ZrRhBi (F-43m)
functional: DFT (r2SCAN)
cell volume V (12 atoms): 262.9 Å³

Mg3SnO4 (Cm)
functional: DFT (LDA)
unit cell volume (32 atoms): 420.2 Å³